When the (112) surface of CoRhAs [Pnma] is calculated with DFT (r2SCAN), the work function is 4.68 eV.

When Sr₂Zr₃O₈ [C2/m, No. 12] is calculated with rigid-ion Morse (force field), the shear modulus (Hill average) is 39.69 GPa, the Young's modulus (Hill average) is 105.1 GPa, the Poisson's ratio (Hill average) is 0.324, the longitudinal speed of sound in a polycrystal is 5.733 km/s, the transverse speed of sound in a polycrystal is 2.926 km/s and the elastic Debye temperature is 388.2 K.